Computed values

Within r2SCAN with HSE06 band edges, Sn vacancy in half-Heusler HfNiSn [F-43m] (in the growth that favours it most) (remark: further charges may be stable) is found to have a ΔH_f (E_F = E_VBM + E_g/2) of 4.11 eV.
Within DD-RSH-CAM, a vacant copper site in kesterite CZGeS [I-4, tetragonal] (Wyckoff site 2c, atomic coordinates 0, 0.5, 0.25) is found to have an acceptor level (0/−1) above E_v of 0.07 eV and an acceptor level (0/−1) below E_c of 2.35 eV.
tetragonal V4Mo3Ru [P4/mmm, tetragonal] was studied in PET-OMat-S (machine-learned potential), where its volume per atom equals 14.3 Å³/atom.
orthorhombic SnBi [Imm2, orthorhombic] was studied in r2SCAN+rVV10, where its density of states at the Fermi level with spin-orbit coupling equals 0.49 per eV per atom.
Within r2SCAN, tetragonal AgCd2InS4 [I-42m, tetragonal] is found to have a lowest zone-center optical phonon frequency (negative if imaginary) of 42.05 cm^-1.
monoclinic InGa3AlAs2Sb3 [Cm, monoclinic] (external pressure of 1.5 GPa) was studied in HSE06, where its longest In bond length in the first coordination shell equals 2.772 Å and its volumetric strain equals -2.444 %.
Within r2SCAN+D3(BJ), trigonal Mg2Al2S2Se3 [P-3m1, trigonal] is found to have a lowest zone-center optical phonon frequency (negative if imaginary) of 39.90 cm^-1.
orthorhombic V2NiGa [Immm, orthorhombic] was studied in r2SCAN, where its ε′(633 nm) equals 2.3 and its imaginary dielectric function ε_2(633 nm) equals 20.
CaVP2O7 [P-1] was studied in r2SCAN+U, where its m*_DOS (electrons) equals 0.55 m_0, its effective DOS N_c (T = 300 K) equals 1e+19 cm⁻³, its energy separation to the next conduction band of the same spin equals 0.27 eV, its effective hole mass for density of states calculations equals 22 m_0, its hole effective density of states (Nv) at 300 K equals 2.7e+21 cm⁻³ and its separation of the two highest valence bands in the VBM spin channel equals 0.00 eV.
Within r2SCAN, orthorhombic Ti2ZnN [Cmcm, orthorhombic] (remark: +1.16 eV on another face) is found to have a r²SCAN adsorption energy difference ΔE_H − ΔE_OH of 0.80 eV.
The (210) surface of monoclinic CrMnSi2 [P21, monoclinic] was studied in r2SCAN, where its E_surf equals 2.01 J/m².
Within r2SCAN, rhombohedral LaMgAu4Al2 [R-3m, rhombohedral] is found to have a ρλ along the worst axis of 20.7 ×10⁻¹⁶ Ω m².